[r2SCAN] Fe₃Co₅ (Cmmm, no. 65): B0 = 199 GPa
[r2SCAN] SrSn₂ (P3̄m1, no. 164): B0 = 39 GPa
[PBEsol] ordered InP₀.₈Sb₀.₂ (I4̄, no. 82): B0 = 61 GPa
[r²SCAN+U] AuTaWO₆ (C222₁, no. 20): B0 = 136 GPa
[r2SCAN] CaCu₄Ge (F4̄3m, no. 216): B0 = 102 GPa
[r2SCAN] MgCu2In2 (Pmmn): B0 = 78 GPa
[r²SCAN+rVV10] K2SeCl4 (I4/mmm): B0 = 16 GPa
[r2SCAN] ordered Ba₀.₅Ca₀.₅ZnGe (P3̄m1, no. 164): B0 = 50 GPa
[r2SCAN] LaYCo2Sn2C (Cm): B0 = 95 GPa
[HSE06] LaMnCoP₂ (I4̄m2, no. 119): B0 = 128 GPa
[r2SCAN] Ta₆S (C2/c, no. 15): B0 = 205 GPa
[PBEsol] ordered MgS₀.₂₅Se₀.₅Te₀.₂₅ (C2/m, no. 12): B0 = 61 GPa